Calculated properties

Rb₅LiO₂Te (P4/mmm, #123), missing Te atom (V_Te)
functional: r2SCAN+rVV10 with HSE06 band edges
remark: further charges may be stable
unpaired electrons (charge +2): 0.00
unpaired electrons (charge +1): 1
unpaired electrons (charge 0): 0.00

Ta₂WCN₂ (Pm, #6)
functional: r2SCAN+SOC
volume: 11 Å³ per atom